Simulation summary

According to r²SCAN, FrHF2 (I4/mcm) has a cell volume (16 atoms) of 313.3 Å³ and a volume per atom of 19.58 Å³.